{"formula": "BaY2Te4", "sg": "No. 62", "case": "at 600 K", "xc": "r²SCAN+rVV10", "median speed (heat carriers along the best direction) [km/s]": 1.2, "median lifetime (heat carriers along the best direction) [ps]": 5.4}
{"formula": "SrCa2SbO6", "sg": "P1", "xc": "DFT-HSE06", "sizes of the largest moments within atomic spheres (O) [μB]": 0.48}
{"formula": "Mg2Rh", "sg": "I4/mmm", "xc": "DFT-r2SCAN", "mean linear thermal expansion (1000 K) [ppm/K]": 12.8}
{"formula": "rhombohedral molybdenum disulfide", "case": "+4.5% shear strain between [1-100] and [0001]", "xc": "non-SCC DFTB+LJ (tight binding)", "remark": "doubtful", "mean electron effective mass [electron masses]": 0.84, "observed": "MoS2 (P63/mmc): electron mass = 0.85 m_e (approximate, electron-doped surface layer, density of order 1e13 cm-2, ARPES)"}
{"formula": "a-ZrO2", "case": "Pb substitutional on Zr", "xc": "DFT-HSE06", "remark": "this method failed its lab check; a learned potential made the glass; the carrier often lies away from the defect", "standard deviation over sites of the transition level above valence band (+1/0) [eV]": 0.20}
{"formula": "bismuth oxide", "sg": "No. 60", "xc": "DFT-r2SCAN", "energy above hull [meV/atom]": 6, "cohesive energy [eV/atom]": 3.89, "density [g/cm³]": 8.78, "formation energy with spin-orbit coupling [eV/atom]": -1.109, "observed": "Bi2O3 (P21/c): cohesive energy = 1735.6 kJ/mol (298 K, standard enthalpy of atomisation), formation enthalpy = -135.5 kcal/mol, or -1.175 eV/atom; Bi2O3 (α, P21/c): density = 9.2 g/cm³ (directly measured density)"}
{"formula": "AgAl3As2Te2(001)", "sg": "No. 115", "case": "terminated by half a layer of Ag, with Te beneath", "xc": "r²SCAN+rVV10", "tensile surface stress averaged over directions [N/m]": -0.8}
{"formula": "Ni9Ga2Te", "sg": "No. 123", "xc": "DFT-r2SCAN", "elastic constant (C11) [GPa]": 286, "elastic constant (C12) [GPa]": 139, "elastic constant (C13) [GPa]": 149, "elastic constant (C33) [GPa]": 260, "elastic constant (C44) [GPa]": 98.0, "elastic constant (C66) [GPa]": 95.8}